Q: What does HSE give for YAl3O6 [C2/c]?
A: The calculated E$_g$ is 6.2 eV.

Task: estimate the HSE result for Zn$_2$FeMnY$_4$C$_2$ [No. 139].
Answer: calculated E$_g$ 0.0 eV

Task: estimate the MS1 result for AlFrS$_2$ [No. 15].
Answer: calculated E$_g$ 3.9 eV

Task: estimate the r²SCAN-L result for Ru$_2$CeAs$_2$ [No. 139].
Answer: calculated E$_g$ 0.0 eV

Task: estimate the r²SCAN result for ScAlO3 perovskite [Pnma].
Answer: calculated E$_g$ 5.2 eV

Task: estimate the HSE result for α-GaF$_3$.
Answer: calculated E$_g$ 7.8 eV
As measured, GaF3 (R-3c) has a band gap of 9.8 eV.

Q: What does r²SCAN give for rutile NbO2 [P42/mnm]?
A: The calculated E$_g$ is 0.0 eV.
When NbO2 (I41/a) is measured, the band gap is 0.88 eV.

Q: What does HSE06+D3 give for Ga$_3$InTe$_3$Se [No. 156] ((0001) biaxial strain, ε$_∥$ = +1.5%, ε$_⊥$ = 0)?
A: The calculated E$_g$ is 1.0 eV.